Q: What does SevenNet-0+D3(BJ) (machine-learned potential) give for YIn$_{2}$Cu$_{3}$O$_{6}$ (C2/m)?
A: The unit cell volume (24 atoms) is 345.3 Å³.

Task: estimate the DFT (PBEsol) result for MgZnO$_{2}$ (P-6m2).
Answer: unit cell volume (4 atoms) 44.70 Å³

Q: What does DFT (PBE) give for PbMgSSe (P4/mmm)?
A: The cell volume V is 99.14 Å³ and the number of atoms in the cell is 4.

Task: estimate the MACE-MPA-0 (machine-learned potential) result for FeScF6 (R-3).
Answer: cell volume (hexagonal axes, 24 atoms) 367.1 Å³

Q: What does DFT (PBEsol) give for MnFeTa2O8 (Cm)?
A: The cell volume V (24 atoms) is 300.8 Å³.

Q: What does r²SCAN+rVV10 give for SrMgSbBr (R-3m)?
A: The unit-cell volume (hexagonal axes) is 761.5 Å³ and the number of formula units Z is 6.

Q: What does DFT (r2SCAN) give for Ti$_{24}$N$_{31}$ (C2/m)?
A: The volume of the conventional unit cell (110 atoms) is 1153 Å³.

Q: What does DFT (r2SCAN) give for Yb$_{5}$Ge$_{3}$ (P6$_{3}$/mcm)?
A: The cell volume is 413.0 Å³ and the number of formula units Z is 2.

Q: What does DFT (PBEsol) give for LiAgTaNbO$_{6}$ (R3)?
A: The conventional cell volume (hexagonal axes, Z = 3) is 342.0 Å³.

Q: What does DFT (PBEsol) give for SnSi (P2$_{1}$)?
A: The unit cell volume (12 atoms) is 282.4 Å³.

Task: estimate the DFT (r2SCAN) result for K$_{2}$IF (P4/nmm).
Answer: unit cell volume (8 atoms) 248.8 Å³ and volume per atom 31.10 Å³

Task: estimate the MACE-MPA-0 (machine-learned potential) result for BiGaO$_{3}$ (R3c).
Answer: unit cell volume (hexagonal axes) 379.1 Å³ and number of formula units Z 6

Q: What does DFT (r2SCAN) give for RbCaAsO$_{4}$ (Cmcm)?
A: The unit-cell volume (Z = 4) is 441.0 Å³.

Task: estimate the r²SCAN+rVV10 result for Rb$_{3}$AgCu$_{2}$Br$_{8}$ (P-3m1).
Answer: unit cell volume (14 atoms) 441.1 Å³

Q: What does hybrid DFT (HSE06) give for CsH2PO4 (P21/m)?
A: The conventional cell volume is 240.5 Å³ and the number of atoms in the cell is 16.

Task: estimate the MACE-MPA-0 (machine-learned potential) result for Lu$_{2}$ScNbO$_{7}$ (Cmcm).
Answer: unit cell volume (Z = 4) 550.1 Å³